Computed values

Task: estimate the diffusion Monte Carlo on cohesion (with LDA's fixed nodes) result for YSc(BO3)2 (space group R-3).
Answer: diffusion Monte Carlo cohesive energy 7.10 eV/atom

Task: estimate the diffusion Monte Carlo on cohesion (with LDA's fixed nodes) result for Ca2HP (space group R-3m, No. 166).
Answer: diffusion Monte Carlo cohesive energy 3.22 eV/atom